formula	space group	system	measured	theory	remark	result
Co2O5P	C2/c, monoclinic	-	-	r²SCAN+U	-	elastic constant (C11) 279 GPa; elastic constant (C12) 124 GPa; elastic constant (C13) 103 GPa; elastic constant (C22) 264 GPa; elastic constant (C23) 100 GPa; elastic constant (C33) 219 GPa
Ga16Ir7Ti6	Fm-3m, cubic	-	-	DFT-r2SCAN	-	states at the Fermi level 0.41 per eV per atom
ScGaO3	C2/m	-	-	DD-r²SCANH	-	computed band gap 5.06 eV
AgMoS4V	Cmcm, orthorhombic	-	-	r²SCAN+rVV10	-	energy of formation -0.85 eV per atom
AlGa2N3	Imm2, orthorhombic	missing N atom, Wyckoff 4d, x = 0, y = 0.16, z = 0.76	-	r²SCAN with HSE06 band edges	-	unpaired electrons (charge +3) 0.00; unpaired electrons (charge +2) 1; unpaired electrons (charge +1) 0.00; unpaired electrons (charge 0) 1; unpaired electrons (charge -1) 0.00
NiAs-type MgTe	P63/mmc	+4.5% shear strain between [1-100] and [11-20]	unstrained MgTe (β, wurtzite, P63mc): static permittivity = 6.1	DFT (LDA)	-	static permittivity 19.0
B5N2Sb3	Cm	-	-	WC	-	density of states within about 0.2 eV of the Fermi level 0.096 states/eV per atom
BaIn	Cmcm, orthorhombic	hole-type charge carriers	-	HSE06 with spin–orbit coupling	-	Seebeck coefficient at 900 K (doping 1e+18 per cm³) -10 μV/K; Seebeck coefficient at 900 K (doping 1e+19 per cm³) -9 μV/K; Seebeck coefficient at 900 K (doping 1e+20 per cm³) -8 μV/K; Seebeck coefficient at 900 K (doping 1e+21 per cm³) 1 μV/K
monoclinic HfO2	P21/c	Mg on Hf's site next to Mg on Hf's site	-	DFT-HSE06	-	net spin moment (charge -2) 0 μB
BeC5Y(102) surface	Amm2, orthorhombic	-	-	DFT-r2SCAN	-	surface energy 1.39 J/m²
chromium antimonate	Cmmm, orthorhombic	start: r²SCAN	-	spin-polarised G0W0@r²SCAN	-	margin from the conduction edge up to the lowest empty d level by G0W0 from r2SCAN 0.02 eV
(NH4)2VO(P2O7)	P4bm	-	-	r²SCAN+U+rVV10 and HSE06	has imaginary modes	electronic permittivity 2.55; refractive index 1.60; birefringence 0.059; reflectance below the gap 0.053; electronic polarisability 15.8 Å³ per formula unit; highest polar longitudinal frequency 3537 cm-1